First-principles data

Crystal, Symmetry, Method, Remark, Result
Sr3Cu2Mo4O16, P-1, HSE, -, conventional cell volume (Z = 2) 727.0 Å³
strontium platinum selenide (Sr5PtSe4), "R-3m, #166", r2SCAN+rVV10, -, unit cell volume (hexagonal axes) 900.6 Å³; number of formula units Z 3; volume per atom 30.02 Å³
TaSeS, "Pm, #6", r2SCAN+D3(BJ), -, volume of the unit cell (12 atoms) 247.6 Å³
PdAu3, C2/m, PET-MAD-S 1.6 (machine-learned potential), -, unit cell volume (Z = 4) 273.1 Å³
lanthanum protactinium oxide (LaPaO4), "I4_1/amd, #141", r²SCAN, -, cell volume V (24 atoms) 336.2 Å³
1T-FeCl2, -, rev-vdW-DF2, -, unit cell volume 60.76 Å³; number of atoms in the cell 3
AgB3O5, "C2, #5", r2SCAN+rVV10, -, unit cell volume 350.6 Å³; number of atoms in the cell 36
BeMn4Se2Te3, "Cm, #8", HSE, not the ground state, unit-cell volume (20 atoms) 558.4 Å³
MgCu2SiS3Se, "Cm, #8", GGA-PBEsol, -, volume of the unit cell (16 atoms) 306.3 Å³
Cd5HgS6, P3m1, GGA-PBEsol, -, unit cell volume 297.8 Å³; number of formula units Z 1
zinc titanium oxide (ZnTiO3), "R-3c, #167", GGA-PBEsol, -, conventional cell volume (hexagonal axes) 305.2 Å³; number of atoms in the cell 30
Ge3Si11, R3m, GGA-PBEsol, -, "cell volume (hexagonal axes, 42 atoms) 863.1 Å³"
B1 NaBr, -, GGA-PBE, -, unit cell volume 219.6 Å³; number of formula units Z 4; volume per atom 27.45 Å³
D019 TiAl3, -, GGA-PBEsol, -, unit-cell volume (8 atoms) 124.1 Å³
scandium bromide (ScBr3), "Pm-3m, #221", r2SCAN+D3(BJ), -, cell volume V 145.0 Å³; number of atoms in the cell 4; volume per atom 36.24 Å³
palladium nickel germanide (PdNiGe), "P4/nmm, #129", AM05, -, unit-cell volume (Z = 2) 79.55 Å³
ThSbTe, "P4/nmm, #129", GGA-PBEsol, -, conventional cell volume (6 atoms) 173.3 Å³; volume per atom 28.88 Å³
ZnHgSeTe, "P3m1, #156", GGA-PBEsol, -, volume of the unit cell (4 atoms) 113.5 Å³
Ta3AsP2, "Fdd2, #43", GAM, -, unit cell volume (48 atoms) 738.4 Å³
CrTiSe4, P2/m, r2SCAN+rVV10, -, volume of the conventional unit cell 130.5 Å³; number of formula units Z 1; volume per atom 21.75 Å³
CuAg3Cd2Ge2S2Te6, "P1, #1", r²SCAN, -, unit cell volume 458.9 Å³; number of atoms in the cell 16; volume per atom 28.68 Å³
Ba-Pd-Sn compound BaPdSn3, "I4mm, #107", r²SCAN, -, volume of the unit cell 273.1 Å³; number of atoms in the cell 10
Ga6P5As, "P3m1, #156", GFN1-xTB (tight binding), -, unit cell volume (Z = 1) 272.8 Å³
LiSrRhF6, P312, PET-MAD-S 1.6 (machine-learned potential), -, volume of the unit cell 124.6 Å³; number of formula units Z 1